DFT (r2SCAN) gives K2LiBO3 (C2) a cell parameter a of 8.710 Å, a b lattice parameter of 6.073 Å and a unit-cell edge length c of 7.314 Å. r²SCAN+rVV10 gives Hg3Tl6Se2S (C2/m) a n(Hg 5d) per atom summed over filled states of 9.9, a barycentre of the filled part of the Hg 5d band referenced to the Fermi energy of -7.47 eV, a n(Tl 6s) per atom summed over filled states of 1.8, a barycentre of the filled part of the Tl 6s band referenced to the Fermi energy of -5.66 eV, a n(Tl 6p) per atom summed over filled states of 1.3 and a n(Se 4p) per atom summed over filled states of 4.5. r²SCAN+rVV10 shifted to the HSE06 gap gives Rb3KTe2 (P-4m2) a n_∞ of 1.87, an ε_inf of 3.49, a RI at 589 nm of 1.99, a long-wavelength birefringence of 0.000, a birefringence at a wavelength of 589 nm of 0.001 and a reciprocal dispersive power of 8.6. hybrid DFT (HSE06) predicts that Hf3CS3 (P21/m) has a computed E_gap of 0.00 eV.